DFT results

HSE06 with spin–orbit coupling run on Cd4OS3 [Pmn21, no. 31], n-type carriers finished: Seebeck coefficient S at T = 900 K and doping concentration 1e+18 cm⁻³ = -412 μV/K, Seebeck coefficient S at T = 900 K and doping concentration 1e+19 cm⁻³ = -222 μV/K, Seebeck coefficient S at T = 900 K and doping concentration 1e+20 cm⁻³ = -80 μV/K